First-principles data

* zinc-blende GeC (F-43m), +3% biaxial strain in the (001) plane, other dimensions held: GFN1-xTB (tight binding) average electron effective mass 0.29 m0
* indium trifluoride (InF₃) (R3̄c), temperature: 300: Boltzmann equation in PET-MAD, on a structure that the potential relaxed and DFT didn't proportion of lattice thermal conductivity due to interband phonon tunnelling at room temperature (Boltzmann transport, machine-learned interatomic potential) 8 %, τ_4ph⁻¹/τ_tot⁻¹ for heat-carrying phonons at room temperature (machine-learned potential, Boltzmann equation) 17 %, cutoff MFP giving half of the total lattice thermal conductivity at room temperature by the BTE with a machine-learned force field 13.6 nm